Computed values

compound	symmetry	functional	result
Pt5AgZn4	P4/mmm	DFT (r2SCAN)	interband ε2 (0.5 eV) 28; interband ε2 (0.75 eV) 22; interband ε2 (1 eV) 19; interband ε2 (1.25 eV) 16; interband ε2 (1.5 eV) 16; interband ε2 (2 eV) 14
TiNbMo	Fmm2	DFT (r2SCAN)	interband ε2 (3 eV) 17; interband ε2 (5 eV) 15
Sc4PdZn2Ga	R-3m	DFT (r2SCAN)	interband ε2 (0.5 eV) 73; interband ε2 (0.75 eV) 27; interband ε2 (1 eV) 16; interband ε2 (1.25 eV) 14; interband ε2 (1.5 eV) 14; interband ε2 (2 eV) 15
Ti3MnRu2Al3	P-62m	DFT (r2SCAN)	interband ε2 (0.5 eV) 26; interband ε2 (0.75 eV) 40; interband ε2 (1 eV) 29; interband ε2 (1.25 eV) 23; interband ε2 (1.5 eV) 24; interband ε2 (2 eV) 30
MgGa3Sn	Pmmn	DFT (r2SCAN)	interband ε2 (3 eV) 11; interband ε2 (5 eV) 2.1
D019 YMg3	-	DFT (r2SCAN)	interband ε2 (3 eV) 9.4; interband ε2 (5 eV) 4.4
CaAuIn5	P4/mmm	DFT (r2SCAN)	interband ε2 (3 eV) 13; interband ε2 (5 eV) 2.9
MgTi4Ir5	P4/mmm	DFT (r2SCAN)	interband ε2 (0.5 eV) 79; interband ε2 (0.75 eV) 27; interband ε2 (1 eV) 25; interband ε2 (1.25 eV) 24; interband ε2 (1.5 eV) 21; interband ε2 (2 eV) 23